| Formula | Space group | System | Functional | Calculated band gap [eV] |
|---|---|---|---|---|
| InScSeTe₂ | R3̄m | same cell size and shape as BiScSeTe₂ | HSE06 | 0.8 |
| Y₂VO₅ | P2₁2₁2₁ | - | HSE06 | 2.7 |
| Tl4HgCl4 | I4/m | - | HSE06 | 2.6 |
| Ca₃CuN₂O | P4/mmm | (110) surface, slab thickness = 9.8 Å | HISS | 0.0 |
| BeZnP₄ | Pbca | - | HSE06 | 1.8 |
| Cu2Hg2Sc2TeS5 | P1 | - | HSE06 | 1.5 |
| GaAlAs₂ | P2₁/m | same cell size and shape as GaAlP₂ | SCAN | 0.4 |
| Rb2IBr | R-3m | - | HSE06 | 4.9 |